Calculated properties

tetragonal GeS₂ (space group I4/mcm, no. 140) by PET-OMat-S (machine-learned potential) → conventional cell volume (12 atoms) 235.7 Å³